DFT results

[r2SCAN+rVV10] zircon-type O4ScV: shear modulus of elasticity = 50 GPa, modulus of elasticity = 138 GPa
[r²SCAN] Zr4Re2N (Fd-3m): minimum Zr–N interatomic distance = 2.32 angstrom, minimum Zr–Re interatomic distance = 2.69 angstrom
[PBEsol with spin–orbit coupling] TiNiIrZn (I-4m2): room-temperature resistivity = 13.0 μΩ cm
[r²SCAN] AlCGdO (R-3m, rhombohedral): number of 5d electrons per gadolinium atom in filled states = 1.6, centre of gravity of the occupied Gd 5d states with respect to the top of the valence band = -4.34 eV, number of 4f electrons per gadolinium atom in filled states = 7.1, centre of gravity of the occupied Gd 4f states with respect to the top of the valence band = -4.44 eV, number of 3p electrons per aluminum atom in filled states = 1.3, centre of gravity of the occupied Al 3p states with respect to the top of the valence band = -5.12 eV